r2SCAN+rVV10 gives monoclinic Sr2I3Br (space group C2/m, no. 12) an energy separation between the two highest valence bands of 0.02 eV.